| compound | space group | theory | volume of the conventional unit cell (hexagonal axes, Z = 3) [Å³] | volume per atom [Å³] |
|---|---|---|---|---|
| MgAuW3N5 | R3m | r²SCAN | 321.3 | 10.71 |